| Compound | Space group | Method | Remark | Result |
|---|---|---|---|---|
| Fe2 O6 Sr1 Zr1 | Pmn21, orthorhombic | GGA-PBEsol | not the ground state | cell volume 213.0 Å³; number of formula units Z 2; volume per atom 10.65 Å³ |
| NaBaTaS4 | P21/c | r2SCAN+rVV10 | - | cell volume 737.5 Å³; number of atoms in the cell 28; volume per atom 26.34 Å³ |
| Ca1 In2 Te2 | R-3m, rhombohedral | r2SCAN+rVV10 | - | cell volume (hexagonal axes) 479.4 Å³; number of formula units Z 3 |
| ordered Hg0.25Zn0.75Te0.25S0.75 | Cm, monoclinic | WC | - | cell volume (16 atoms) 361.9 Å³ |
| Cu1 Pt1 Rb1 S3 | P-31m, trigonal | r²SCAN | - | cell volume (Z = 2) 265.1 Å³ |
| δ-tungsten mononitride | P-6m2, hexagonal | r²SCAN | - | cell volume 20.50 Å³; number of formula units Z 1; volume per atom 10.25 Å³ |
| KDy(C2O4)(SO4)·H2O | P21/c, monoclinic | r2SCAN+rVV10 | - | cell volume 729.0 Å³; number of formula units Z 4 |
| Al1 Ru1 Ti1 | P-62m, hexagonal | MACE-MPA-0 (machine-learned potential) | - | cell volume 134.7 Å³; number of formula units Z 3; volume per atom 14.97 Å³ |